Simulation summary

[r2SCAN] Na4IrO4 in I4/m: shear modulus μ = 28.6 GPa, modulus of elasticity = 72.6 GPa, transverse contraction ratio = 0.27, crystallographic density Dx = 4.87 g/cm³, bulk modulus −V(∂P/∂V) = 52.3 GPa, universal anisotropic index = 0.68